Calculated properties

PBEsol+DMFT at 600 K with a fixed double counting, paramagnetic gives Sc3MnC4 in Immm (double counting: fixed, bands: pbesol, kelvin: 600) a paramagnet's gap by DMFT of 0.0 eV, a mass enhancement by DMFT of 2.71, an electronic heat capacity coefficient γ by DMFT, per formula unit of 30.4 mJ/(mol K²), a paramagnet's largest lasting local moment along one axis by DMFT of 1.57 μB and a largest instantaneous local moment along one axis by DMFT of 2.40 μB.

r2SCAN+U gives monoclinic MnGa2MoO6 in C2/c (temp. 600 K) a lattice thermal conductivity within one 100 nm grain (a) of 3.2 W/(m K), a lattice thermal conductivity within one 100 nm grain (b) of 3.2 W/(m K) and a lattice thermal conductivity within one 100 nm grain (c) of 4.6 W/(m K).